First-principles data

Compound	Space group	Theory	Result
NiAs-type AlAs	P6_3/mmc, #194	r2SCAN	percent change of axes for 1 percent of volume (a) 0.35; percent change of axes for 1 percent of volume (c) 0.31
ZnGa3ON3	Pmn2_1, #31	r2SCAN	bulk modulus 184 GPa